{"formula": "tetragonal V₂Ga", "sg": "#140", "xc": "PBE", "site magnetic moment (max.) [Bohr magnetons]": 0.38, "saturation magnetisation μ_0M_s [T]": 0.00, "absolute spin polarisation at the Fermi level [%]": 0.0, "energetic preference for ferromagnetism over the lowest-lying alternative ordering [meV per magnetic atom]": -3}
{"formula": "monoclinic ScAsP₄", "sg": "#11", "xc": "an independent-particle absorption spectrum (r2SCAN, shifted to G0W0's gap)", "absorption coefficient at 1064 nm [per μm]": 2.09, "birefringence Δn at 1064 nm": 0.362, "index of refraction at 1064 nm": 4.14, "calculated absorption onset offset E_onset − Eg [eV]": 0.33}
{"formula": "tetragonal TaMo₃", "sg": "#123", "xc": "r2SCAN", "average volume per atom [Å^3/atom]": 16.2}
{"formula": "orthorhombic CaCuScS₃", "sg": "#63", "xc": "r2SCAN", "ρ_calc [g/cm³]": 3.58, "energy relative to competing phases [meV atom⁻¹]": 2, "cohesive energy of the solid [eV/atom]": 4.96}
{"formula": "LiBeN", "sg": "P21/c", "xc": "HSE06", "calculated direct gap Eg^dir [eV]": 4.17}
{"formula": "cubic Mg₃CoO₄", "sg": "#221", "case": "double counting: following, kelvin: 600", "xc": "PBEsol+DMFT at 600 K", "relative DMFT spectral weight of the magnetic ions at the poorer gap edge (taken as 0 for no gap or a gap set by a wide band) [%]": 82}
{"formula": "HgZnTe2", "sg": "P63mc", "xc": "PBE", "average volume per atom [Å^3/atom]": 33.1}
{"formula": "monoclinic Ti₂Ta₃N₆", "sg": "#12", "xc": "r2SCAN", "average volume per atom [Å^3/atom]": 10.6}
{"formula": "orthorhombic LiNiRh₂", "sg": "#44", "xc": "r2SCAN", "site magnetic moment (max.) [Bohr magnetons]": 0.71, "saturation magnetisation μ_0M_s [T]": 0.00, "absolute spin polarisation at the Fermi level [%]": 0.0, "energetic preference for ferromagnetism over the lowest-lying alternative ordering [meV per magnetic atom]": -14}
{"formula": "SnSiO4", "sg": "I41md", "xc": "PBEsol", "static dielectric constant κ": 47.0}
{"formula": "PtCu3", "sg": "Pm-3m", "xc": "MEAM (force field)", "remark": "without LO-TO splitting", "highest phonon wavenumber at q = 0 (without LO–TO splitting) [cm-1]": 201}
{"formula": "monoclinic K₃AgSnS₄", "sg": "#4", "xc": "r2SCAN", "average volume per atom [Å^3/atom]": 29.3}